crystal & space group & method & remark & result \\
\hline
Pt$_3$Sn$_2$ & P6$_3$/mmc & r2SCAN meta-GGA & - & unit-cell volume 388.4 Å³; number of formula units Z 4 \\
double perovskite Ba$_2$YBiO$_6$ & Fm-3m & DFT (PBE) & - & unit-cell volume 652.1 Å³; number of formula units Z 4 \\
LiVIr2 & Fm-3m & r2SCAN meta-GGA & - & unit-cell volume (Z = 4) 203.5 Å³ \\
KLiAgVTe$_4$ & I-4 & r2SCAN meta-GGA & - & unit-cell volume 527.2 Å³; number of formula units Z 2 \\
MgHfMn2 & P1 & r2SCAN meta-GGA & - & unit-cell volume (Z = 20) 1412 Å³ \\
cadmium thiogermanate (Cd$_4$GeS$_6$) & Cc & HSEsol & - & unit-cell volume (44 atoms) 1015 Å³ \\
WZr$_4$C$_5$ & R-3m & DFT (PBE) & - & unit-cell volume (hexagonal axes) 370.4 Å³; number of formula units Z 3 \\
TiVO$_3$ & R3c & DFT (PBE) & not the ground state & unit-cell volume (hexagonal axes, 30 atoms) 308.3 Å³ \\
Ba$_4$Ni$_6$SO$_{16}$ & Fmm2 & PBE+U & - & unit-cell volume 1877 Å³; number of atoms in the cell 108 \\
RbAgCoF6 & P4/nmm & r²SCAN+U & - & unit-cell volume 291.1 Å³; number of atoms in the cell 18 \\
YInIr$_2$O$_7$ & Imma & HSE06 hybrid DFT & - & unit-cell volume (44 atoms) 505.1 Å³ \\
β-silicon nitride & P6$_3$/m & r²SCAN+D4 & - & unit-cell volume 144.7 Å³; number of formula units Z 2 \\